According to r²SCAN, CrGeAsO (Pmc21) has a principal EFG component Vzz at the O site of 6.86 ×10²¹ V/m², an electric field gradient asymmetry η at the oxygen nucleus of 0.00, a magnitude of e²qQ/h at the O site of 4.25 MHz and a frequency of the uppermost O NQR line of 1.27 MHz.
According to LDA, MoAl (Cm) has a DOS near EF (about ±0.2 eV) of 0.702 states/eV per atom.
According to r²SCAN, Ti6Fe5Pt (Cmmm) has a 3d orbital population per Ti atom (occupied states) of 2.9, an occupied Ti 3d band centre relative to EF of -2.09 eV, a 3d orbital population per Fe atom (occupied states) of 6.9, an occupied Fe 3d band centre relative to EF of -2.02 eV, a 5d orbital population per Pt atom (occupied states) of 8.8 and an occupied Pt 5d band centre relative to EF of -4.72 eV.
According to dielectric-dependent PBE0, the amorphous Ti0.8Zr0.2O2–SiGe3 interface (remark: a learned potential made the glass; this method failed its lab check) has a calculated insulator band gap of 4.780 eV.